r2SCAN gives HfTiCuZn [#216] an average QTAIM atomic volume of Hf of 15.6 Å^3, an average QTAIM atomic volume of Ti of 12.2 Å^3, an average QTAIM atomic volume of Cu of 18.3 Å^3 and an average QTAIM atomic volume of Zn of 18.7 Å^3.
r²SCAN+rVV10 predicts that C$_5$H$_7$N$_3$O$_2$ [#14] has an average QTAIM atomic volume of C of 8.5 Å^3, an average QTAIM atomic volume of H of 6.0 Å^3, an average QTAIM atomic volume of O of 15.4 Å^3 and an average QTAIM atomic volume of N of 12.8 Å^3.
r2SCAN predicts that SrCeGe2O7 [C2] has an average QTAIM atomic volume of Sr of 17.6 Å^3, an average QTAIM atomic volume of Ce of 16.4 Å^3, an average QTAIM atomic volume of Ge of 8.1 Å^3 and an average QTAIM atomic volume of O of 16.7 Å^3.
r2SCAN gives Fe$_2$Pt$_3$Cu [#123] an average QTAIM atomic volume of Fe of 9.9 Å^3, an average QTAIM atomic volume of Pt of 17.5 Å^3 and an average QTAIM atomic volume of Cu of 10.3 Å^3.
r2SCAN predicts that Sr$_2$NiSbN [#123] has an average QTAIM atomic volume of Sr of 19.1 Å^3, an average QTAIM atomic volume of Ni of 19.0 Å^3, an average QTAIM atomic volume of Sb of 41.6 Å^3 and an average QTAIM atomic volume of N of 15.8 Å^3.
r2SCAN gives La$_5$Au$_2$Zn [#140] an average QTAIM atomic volume of La of 27.2 Å^3, an average QTAIM atomic volume of Au of 33.1 Å^3 and an average QTAIM atomic volume of Zn of 33.5 Å^3.